orthorhombic Sr3Mg4Au4 [Immm]
functional: r2SCAN meta-GGA
remark: metallic, and in good metals electrons carry most of the heat
bulk-to-shear modulus ratio: 2.44
longitudinal sound velocity: 3.31 km/s
speed of sound (transverse waves): 1.71 km/s
Debye sound velocity vD: 1.91 km/s
Debye temperature: 194 K
amorphous limit of the lattice thermal conductivity: 0.44 W/m·K

tetragonal Y5Pd2Zn [I4/mcm]
functional: r2SCAN meta-GGA
remark: metallic, and in good metals electrons carry most of the heat
bulk-to-shear modulus ratio: 4.03
longitudinal sound velocity: 3.70 km/s
speed of sound (transverse waves): 1.60 km/s
Debye sound velocity vD: 1.81 km/s
Debye temperature: 184 K
amorphous limit of the lattice thermal conductivity: 0.45 W/m·K

orthorhombic SrSnOSe [Pnma]
functional: r2SCAN+rVV10
bulk-to-shear modulus ratio: 2.12
longitudinal sound velocity: 3.09 km/s
speed of sound (transverse waves): 1.66 km/s
Debye sound velocity vD: 1.86 km/s
Debye temperature: 192 K
amorphous limit of the lattice thermal conductivity: 0.43 W/m·K

RhAs2 [Pnnm]
functional: r2SCAN meta-GGA
remark: metallic, and in good metals electrons carry most of the heat
bulk-to-shear modulus ratio: 1.79
longitudinal sound velocity: 5.61 km/s
speed of sound (transverse waves): 3.18 km/s
Debye sound velocity vD: 3.53 km/s
Debye temperature: 405 K
amorphous limit of the lattice thermal conductivity: 0.99 W/m·K

tetragonal BaCdSbH [P4/nmm]
functional: r2SCAN+rVV10
bulk-to-shear modulus ratio: 1.66
longitudinal sound velocity: 3.27 km/s
speed of sound (transverse waves): 1.89 km/s
Debye sound velocity vD: 2.10 km/s
Debye temperature: 213 K
amorphous limit of the lattice thermal conductivity: 0.46 W/m·K

orthorhombic AgMnIn2Se4 [Fmm2]
functional: r2SCAN+rVV10
remark: metallic, and in good metals electrons carry most of the heat
bulk-to-shear modulus ratio: 3.60
longitudinal sound velocity: 3.27 km/s
speed of sound (transverse waves): 1.47 km/s
Debye sound velocity vD: 1.66 km/s
Debye temperature: 164 K
amorphous limit of the lattice thermal conductivity: 0.38 W/m·K

tetragonal Cr2Pd9In [P4/mmm]
functional: r2SCAN meta-GGA
remark: metallic, and in good metals electrons carry most of the heat
bulk-to-shear modulus ratio: 3.06
longitudinal sound velocity: 4.70 km/s
speed of sound (transverse waves): 2.24 km/s
Debye sound velocity vD: 2.52 km/s
Debye temperature: 304 K
amorphous limit of the lattice thermal conductivity: 0.84 W/m·K

hexagonal YSc2Zn6 [P6/mmm]
functional: r2SCAN meta-GGA
remark: metallic, and in good metals electrons carry most of the heat
bulk-to-shear modulus ratio: 1.53
longitudinal sound velocity: 5.09 km/s
speed of sound (transverse waves): 3.01 km/s
Debye sound velocity vD: 3.33 km/s
Debye temperature: 378 K
amorphous limit of the lattice thermal conductivity: 0.90 W/m·K

orthorhombic Rb2AgBr3 [Pnma]
functional: r2SCAN+rVV10
bulk-to-shear modulus ratio: 2.29
longitudinal sound velocity: 2.60 km/s
speed of sound (transverse waves): 1.36 km/s
Debye sound velocity vD: 1.53 km/s
Debye temperature: 141 K
amorphous limit of the lattice thermal conductivity: 0.28 W/m·K

orthorhombic Zr3As2 [Pnma]
functional: r2SCAN meta-GGA
remark: metallic, and in good metals electrons carry most of the heat
bulk-to-shear modulus ratio: 1.98
longitudinal sound velocity: 5.65 km/s
speed of sound (transverse waves): 3.11 km/s
Debye sound velocity vD: 3.46 km/s
Debye temperature: 378 K
amorphous limit of the lattice thermal conductivity: 0.89 W/m·K

monoclinic TlMnF4·H2O [C2/c]
functional: r2SCAN+U
bulk-to-shear modulus ratio: 2.51
longitudinal sound velocity: 2.90 km/s
speed of sound (transverse waves): 1.48 km/s
Debye sound velocity vD: 1.65 km/s
Debye temperature: 211 K
amorphous limit of the lattice thermal conductivity: 0.60 W/m·K

EuScGe [I4/mmm]
functional: r2SCAN meta-GGA
remark: metallic, and in good metals electrons carry most of the heat
bulk-to-shear modulus ratio: 1.35
longitudinal sound velocity: 4.18 km/s
speed of sound (transverse waves): 2.55 km/s
Debye sound velocity vD: 2.82 km/s
Debye temperature: 284 K
amorphous limit of the lattice thermal conductivity: 0.59 W/m·K

monoclinic LaSe2 [P2_1/c]
functional: r2SCAN+rVV10
bulk-to-shear modulus ratio: 1.79
longitudinal sound velocity: 4.34 km/s
speed of sound (transverse waves): 2.45 km/s
Debye sound velocity vD: 2.73 km/s
Debye temperature: 274 K
amorphous limit of the lattice thermal conductivity: 0.59 W/m·K

Cu2AuGaS4 [I-42m]
functional: r2SCAN meta-GGA
remark: metallic, and in good metals electrons carry most of the heat
bulk-to-shear modulus ratio: 5.85
longitudinal sound velocity: 4.29 km/s
speed of sound (transverse waves): 1.60 km/s
Debye sound velocity vD: 1.82 km/s
Debye temperature: 202 K
amorphous limit of the lattice thermal conductivity: 0.58 W/m·K

CsLiFeS2 [Cmme]
functional: r2SCAN meta-GGA
bulk-to-shear modulus ratio: 1.53
longitudinal sound velocity: 3.96 km/s
speed of sound (transverse waves): 2.34 km/s
Debye sound velocity vD: 2.60 km/s
Debye temperature: 271 K
amorphous limit of the lattice thermal conductivity: 0.59 W/m·K

tetragonal ScZr2TiO [P4/mmm]
functional: r2SCAN meta-GGA
remark: metallic, and in good metals electrons carry most of the heat
bulk-to-shear modulus ratio: 1.70
longitudinal sound velocity: 6.31 km/s
speed of sound (transverse waves): 3.62 km/s
Debye sound velocity vD: 4.02 km/s
Debye temperature: 459 K
amorphous limit of the lattice thermal conductivity: 1.1 W/m·K